Computed values

r²SCAN predicts that Hg₇Cd₄ (P6̄m2) has a unit-cell volume (11 atoms) of 268.8 Å³ and a volume per atom of 24.44 Å³. GGA-PBEsol predicts that Sr₂AuO₂Br (R3̄m) has a unit-cell volume (hexagonal axes) of 408.9 Å³ and a number of atoms in the cell of 18. r²SCAN predicts that Li₅La₆O₆I₁₃ (Cm) has a unit-cell volume (Z = 2) of 1853 Å³. r²SCAN gives Ta₄HgBi₂ (I4/mmm) a unit-cell volume of 333.2 Å³, a number of atoms in the cell of 14 and a volume per atom of 23.80 Å³. r²SCAN gives K₃SbSe₃S (R3c) a unit-cell volume (hexagonal axes) of 1536 Å³ and a number of formula units Z of 6. r²SCAN gives LiTaWO₆ (P4̄2₁m) a unit-cell volume (Z = 2) of 203.0 Å³ and a volume per atom of 11.28 Å³. GAM predicts that Pt2Mo-type VNi2 (Immm) has a unit-cell volume (6 atoms) of 69.12 Å³ and a volume per atom of 11.52 Å³. PET-OMat-S (machine-learned potential) predicts that AuCd₃ (Pm3̄m) has a unit-cell volume of 82.61 Å³ and a number of formula units Z of 1. r²SCAN gives LuGa₂ (Imma) a unit-cell volume of 227.4 Å³ and a number of atoms in the cell of 12. r²SCAN predicts that LaFeAl₄ (P2₁/m) has a unit-cell volume of 226.0 Å³ and a number of atoms in the cell of 12. r²SCAN gives hingganite YBeSiO₄(OH) a unit-cell volume (Z = 4) of 355.0 Å³. GGA-PBEsol gives ordered Ge₀.₅Si₀.₅O₂ (P321) a unit-cell volume (12 atoms) of 202.5 Å³ and a volume per atom of 16.88 Å³. r2SCAN+D3(BJ)-ATM gives MgTiF6 (C2/m) a unit-cell volume (Z = 2) of 212.9 Å³. r²SCAN predicts that PaCoGeH (P6̄m2) has a unit-cell volume of 55.20 Å³ and a number of formula units Z of 1. rev-vdW-DF2 gives 1T-HfSe₂ a unit-cell volume of 74.50 Å³ and a number of formula units Z of 1. PBE+D3 gives LiBiO₃ (R3̄c) a unit-cell volume (hexagonal axes, 30 atoms) of 377.5 Å³ and a volume per atom of 12.58 Å³. PET-OMat-S (machine-learned potential) gives TaNbP8 (P4/mmm) a unit-cell volume (10 atoms) of 170.1 Å³ and a volume per atom of 17.01 Å³. PBEsol+D3 predicts that Al₄Pb (P3̄m1) has a unit-cell volume (5 atoms) of 97.20 Å³ and a volume per atom of 19.44 Å³. r2SCAN+rVV10 predicts that Al2S3 (R-3c) has a unit-cell volume (hexagonal axes) of 513.9 Å³ and a number of atoms in the cell of 30. r2SCAN+SOC predicts that HfZn₃Ga₃ (R3̄m) has a unit-cell volume (hexagonal axes, Z = 3) of 371.4 Å³. CHGNet 0.3.0 (machine-learned potential) gives LiCoSi₂O₆ (R3) a unit-cell volume (hexagonal axes, Z = 3) of 244.9 Å³ and a volume per atom of 8.164 Å³. GGA-PBE gives CrNbO₄ (Cmcm) a unit-cell volume (Z = 4) of 310.4 Å³ and a volume per atom of 12.93 Å³. r²SCAN predicts that CaZnSi (Imma) has a unit-cell volume (12 atoms) of 222.5 Å³ and a volume per atom of 18.55 Å³. GGA-PBEsol predicts that V₃Mn₆AlGa₂ (Immm) (remark: doubtful) has a unit-cell volume of 283.0 Å³, a number of atoms in the cell of 24 and a volume per atom of 11.79 Å³.